Simulation summary

- Ga4As3P [P-43m]: r²SCAN+rVV10 unit cell volume 175.0 Å³, number of formula units Z 1
- CaCd$_{3}$ [Pm-3m]: MS1 unit cell volume 98.79 Å³, number of formula units Z 1, volume per atom 24.70 Å³
- MgZrSc$_{5}$Sn [Amm2]: r²SCAN unit cell volume 371.0 Å³, number of formula units Z 2, volume per atom 23.19 Å³
- ordered Zr$_{1.5}$Ti$_{0.5}$CGa [P3m1]: PET-MAD-S 1.6 (machine-learned potential) unit cell volume (8 atoms) 129.3 Å³